Calculated properties

When LiN3 (lithium azide) (space group C2/m, #12) is calculated with DFT (LDA), the volume of the conventional unit cell is 78.36 Å³, the number of formula units Z is 2 and the volume per atom is 9.795 Å³.

We ran r2SCAN+rVV10 on In2NBr (space group P-6m2, #187) and found that its unit cell volume (Z = 2) is 207.1 Å³.

When TaCuO3 (space group R-3c, #167) is calculated with DFT-PBE, the unit-cell volume (hexagonal axes, 30 atoms) is 339.0 Å³.

We ran DFT (r2SCAN) on Al2Ga3P3Sb2 (space group Imm2, #44) and found that its cell volume is 469.8 Å³ and its number of formula units Z is 2.